First-principles data

[r2SCAN, harmonic, at constant volume] Na3Tm5Ag2Te10 in P-3m1, no. 164, element: Ag: lattice specific heat at 298 K in the harmonic approximation (r2SCAN) = 488 J/(mol K)
[r2SCAN+rVV10, harmonic, at constant volume] RhPdAs in P4/nmm, no. 129: lattice specific heat at 298 K in the harmonic approximation (r2SCAN) = 70.5 J/(mol K)
[r2SCAN, harmonic, at constant volume] Ta3NTe3 in P6_3/m, no. 176, element: Te: lattice specific heat at 298 K in the harmonic approximation (r2SCAN) = 164.5 J/(mol K)
[r2SCAN+rVV10, harmonic, at constant volume] LiHoF4 in P4/nbm, no. 125: lattice specific heat at 298 K in the harmonic approximation (r2SCAN) = 124.8 J/(mol K)
[r2SCAN, harmonic, at constant volume] K2HI2O6Cl in Pca2_1, no. 29: lattice specific heat at 298 K in the harmonic approximation (r2SCAN) = 232 J/(mol K)
[r2SCAN+rVV10, harmonic, at constant volume] NbRuSb in F-43m, no. 216: lattice specific heat at 298 K in the harmonic approximation (r2SCAN) = 69.6 J/(mol K)
[r2SCAN, harmonic, at constant volume] BeCN2 in Cmc2_1, no. 36: lattice specific heat at 298 K in the harmonic approximation (r2SCAN) = 42.8 J/(mol K)
[r2SCAN+rVV10, harmonic, at constant volume] RuSb2Te in P21/c, element: Sb: lattice specific heat at 298 K in the harmonic approximation (r2SCAN) = 94.8 J/(mol K)